Computed values

With r²SCAN with HSE06 band edges, we obtain for manganese at the zinc position in tetragonal Sr2ZnMoO6 a free-to-bound emission linewidth at 300 K (electron capture in charge state +3) of 0.46 eV.
With r²SCAN with HSE06 band edges, we obtain for chromium at the gallium position in Ag2GaAlS4 [No. 82] a free-to-bound emission linewidth at 300 K (electron capture in charge state +1) of 0.34 eV.
Calculations on a missing oxygen atom in rhombohedral BiAlO3 [No. 161] with r²SCAN with HSE06 band edges yield a luminescence band width at 300 K for capture of a hole by the defect with charge 0 of 0.57 eV.
With r²SCAN with HSE06 band edges, we obtain for an yttrium antisite on the strontium site in SrYF5 [No. 15] a luminescence band width at 300 K for capture of a hole by the defect with charge 0 of 0.85 eV.
With r²SCAN with HSE06 band edges, we obtain for aluminum at the hafnium position in Sr4Hf3SnO12 [No. 2] (site at 0 0 0, multiplicity 1, Wyckoff letter a) (remark: further charges may be stable) a free-to-bound emission linewidth at 300 K (electron capture in charge state 0) of 0.67 eV.
With r²SCAN with HSE06 band edges, we obtain for a germanium antisite on the zinc site in chalcopyrite ZnGeP2 [No. 122] a luminescence band width at 300 K for capture of a hole by the defect with charge +1 of 0.30 eV.
With DD-RSH-CAM, we obtain for lithium at the beryllium position in wurtzite BeO (remark: further charges may be stable) a free-to-bound emission linewidth at 300 K (electron capture in charge state 0) of 1.04 eV.
Calculations on chlorine at the oxygen position in brannerite-type ZnV2O6 (4i Wyckoff site with reduced coordinates (0.35, 0, 0.89)) with r²SCAN with HSE06 band edges yield a luminescence band width at 300 K for capture of a hole by the defect with charge 0 of 0.48 eV.
Calculations on a missing selenium atom in BaSrCu2Se2F2 [No. 99] (site at 0 0 0.5, multiplicity 1, Wyckoff letter a) with r²SCAN with HSE06 band edges yield a free-to-bound emission linewidth at 300 K (electron capture in charge state +2) of 0.43 eV.
Calculations on O vacancy in CaAl2O4 [P21/m] (site 2e at 0.64 0.25 0.07) with r²SCAN with HSE06 band edges (remark: further charges may be stable) yield a luminescence band width at 300 K for capture of a hole by the defect with charge +1 of 0.85 eV.
With r²SCAN with HSE06 band edges, we obtain for fluorine at the oxygen position in melilite-type Sr2ZnSi2O7 (site multiplicity 4, Wyckoff letter e, coordinates 0.36 0.86 0.74) a luminescence band width at 300 K for capture of a hole by the defect with charge -1 of 0.83 eV.
Calculations on the silicon self-interstitial in K2Ca6Si4O15 [No. 13] with r²SCAN with HSE06 band edges yield a free-to-bound emission linewidth at 300 K (electron capture in charge state +4) of 0.96 eV.